crystal  symmetry  theory  density of states at the Fermi level [per eV per atom]
Cs₃KCd₂F₉  P3̄m1  r²SCAN  0.27
Ba₂AgZn₄Ge₃  P4̄m2  r²SCAN  0.33
Sr₃Pd₂P₃  Cmcm  r²SCAN  0.31
Y₃O₂N  Pnma  r²SCAN  0.27